{"compound": "As5ScZr4", "space_group": "Immm", "method": "DFT-r2SCAN", "⟨ε_2^inter⟩ (800–2500 nm)": 15}
{"compound": "BCa2Pd6Zn", "space_group": "R-3m", "method": "DFT-r2SCAN", "⟨ε_2^inter⟩ (800–2500 nm)": 21}
{"compound": "Ba2BiTe4", "space_group": "C2/m", "method": "r2SCAN+rVV10", "⟨ε_2^inter⟩ (800–2500 nm)": 11}
{"compound": "Al3Ge2Hf3Ir", "space_group": "P-62m", "method": "DFT-r2SCAN", "⟨ε_2^inter⟩ (800–2500 nm)": 27}
{"compound": "Au2In3PtY3", "space_group": "P-62m", "method": "DFT-r2SCAN", "⟨ε_2^inter⟩ (800–2500 nm)": 22}
{"compound": "Al4IrRh3", "space_group": "Pmmm", "method": "DFT-r2SCAN", "⟨ε_2^inter⟩ (800–2500 nm)": 21}
{"compound": "CsCmO3", "space_group": "Pm-3m", "method": "DFT-r2SCAN", "⟨ε_2^inter⟩ (800–2500 nm)": 14}
{"compound": "GaLa2Si3Zn4", "space_group": "P-4m2", "method": "DFT-r2SCAN", "⟨ε_2^inter⟩ (800–2500 nm)": 35}
{"compound": "Ca2Ag3InGe4", "space_group": "P-4m2", "method": "DFT-r2SCAN", "⟨ε_2^inter⟩ (800–2500 nm)": 22}
{"compound": "Sr3MgRh3", "space_group": "Cmcm", "method": "DFT-r2SCAN", "⟨ε_2^inter⟩ (800–2500 nm)": 27}
{"compound": "BCoLaN", "space_group": "P4/nmm", "method": "DFT-r2SCAN", "⟨ε_2^inter⟩ (800–2500 nm)": 14}
{"compound": "Nb3VRu4", "space_group": "P4/mmm", "method": "DFT-r2SCAN", "⟨ε_2^inter⟩ (800–2500 nm)": 46}
{"compound": "CeGe2Li", "space_group": "Pnma", "method": "DFT-r2SCAN", "⟨ε_2^inter⟩ (800–2500 nm)": 19}
{"compound": "CuSn2Sr", "space_group": "Cmcm", "method": "DFT-r2SCAN", "⟨ε_2^inter⟩ (800–2500 nm)": 18}
{"compound": "BaRh12Si6", "space_group": "R-3m", "method": "DFT-r2SCAN", "⟨ε_2^inter⟩ (800–2500 nm)": 37}
{"compound": "BaCuGa2Ir", "space_group": "P4/mmm", "method": "DFT-r2SCAN", "⟨ε_2^inter⟩ (800–2500 nm)": 2.8}
{"compound": "Al4IrPd3", "space_group": "R3", "method": "DFT-r2SCAN", "⟨ε_2^inter⟩ (800–2500 nm)": 23}